Simulation summary

[r2SCAN+rVV10] P63/mmc Ti2AlN(0001) on P-1 In4Sn3O12(001) (remark: this method failed a lab check: work of separation): work of separation (WoS) = 5.09 J/m^2